Calculated properties

compound & symmetry & theory & resistivity times mean free path along worst axis [×10⁻¹⁶ Ω m²] & spin polarisation of current [%] \\
\hline
Na4Ag3Br8 & C2/m & r2SCAN+rVV10 & 54.8 & -4 \\